Calculated properties

## AlCuSi2P4 [Pmn21]
DFT-HSE06 results
calculated VBM–CBM gap: 1.26 eV

## C6H6NNaO3S [P21/c]
DFT-HSE06 results
calculated VBM–CBM gap: 4.13 eV

## P2S3 [P21/c], lattice fixed to that of As2S3
rVV10 results
calculated VBM–CBM gap: 1.82 eV

## Cr2SiO4 [Fddd]
GW (G₀W₀@r²SCAN) results
calculated VBM–CBM gap: 4.01 eV

## FeTa2Si2 [P4/mbm], at 6 gigapascals
r²SCANh results
remark: doubtful
calculated VBM–CBM gap: 0.37 eV

## Cs2MgBr4 [I4/mmm]
DFT-HSE06 results
calculated VBM–CBM gap: 5.00 eV

## olivine-type TmNaGeO4
DFT-HSE06 results
remark: 4f levels left out
calculated VBM–CBM gap: 5.55 eV

## TiTaVIr3Ge2Bi [Cm]
DFT-HSE06 results
calculated VBM–CBM gap: 1.48 eV

## MnGa2I8 [C2/m]
DFT-HSE06 results
calculated VBM–CBM gap: 2.74 eV

## AlGaAg2Zr2 [P-6m2]
HISS results
calculated VBM–CBM gap: 0.00 eV

## alpha-Rh2O3
HSE06+D3 results
calculated VBM–CBM gap: 2.58 eV
measured: optical gap = 1.22 eV (Rh2O3-I, corundum, indirect, weak transition near 830 nm, reflectance)

## Zn5S3Te2 [Imm2]
BEEF-vdW results
calculated VBM–CBM gap: 0.67 eV